{"formula": "Ni₅Ca", "sg": "P6/mmm", "xc": "DFT-PBEsol", "unit cell volume [Å³]": 78.94, "number of atoms in the cell": 6}
{"formula": "HgPt₆Mg₅", "sg": "P4/mmm", "xc": "DFT-r2SCAN", "cell volume V (12 atoms) [Å³]": 189.2}
{"formula": "YHf2Zr", "sg": "P-6m2", "xc": "PET-MAD-S 1.6 (machine-learned potential)", "volume of the unit cell (4 atoms) [Å³]": 98.58, "volume per atom [Å³]": 24.64}
{"formula": "MnFe", "sg": "Pm3̄m", "xc": "DFT-PBEsol", "unit cell volume [Å³]": 21.55, "number of atoms in the cell": 2}
{"formula": "Ta6AlSiC4", "sg": "P-6m2", "xc": "optB88-vdW", "volume of the unit cell (12 atoms) [Å³]": 157.4}
{"formula": "SnGePbSi₅", "sg": "Cm", "xc": "PET-OMAD-S (machine-learned potential)", "unit-cell volume [Å³]": 384.3, "number of atoms in the cell": 16}
{"formula": "Ti₂O₂N", "sg": "P3̄m1", "xc": "DFT-r2SCAN", "unit cell volume [Å³]": 54.10, "number of formula units Z": 1}
{"formula": "MoY₂Ba₃O₉", "sg": "P3̄m1", "xc": "DFT-r2SCAN", "unit-cell volume (Z = 1) [Å³]": 232.5}
{"formula": "ZrAlCN", "sg": "R3m", "xc": "DFT-PBEsol", "unit cell volume (hexagonal axes, 12 atoms) [Å³]": 130.0}
{"formula": "AlB₂P₂As", "sg": "Imm2", "xc": "DFT-PBEsol", "unit cell volume (12 atoms) [Å³]": 178.7, "volume per atom [Å³]": 14.89}
{"formula": "BiCuCa", "sg": "P6₃/mmc", "xc": "DFT-PBE", "volume of the unit cell (6 atoms) [Å³]": 152.3}
{"formula": "KSr23Zr4O32", "sg": "Cmmm", "xc": "r2SCAN0", "unit cell volume [Å³]": 2074, "number of formula units Z": 2, "volume per atom [Å³]": 17.28}
{"formula": "Rh₂W", "sg": "Cmcm", "xc": "r2SCAN+rVV10", "conventional cell volume [Å³]": 169.7, "number of atoms in the cell": 12}
{"formula": "filled skutterudite Ru₄YP₁₂", "xc": "DFT-r2SCAN", "cell volume V (34 atoms) [Å³]": 521.9}
{"formula": "ZrNbN₂", "sg": "P6̄m2", "xc": "PET-MAD-S 1.6 (machine-learned potential)", "volume of the conventional unit cell (4 atoms) [Å³]": 45.23}
{"formula": "BaSc3S4", "sg": "R-3m", "xc": "DFT-r2SCAN", "cell volume V (hexagonal axes) [Å³]": 491.3, "number of formula units Z": 3}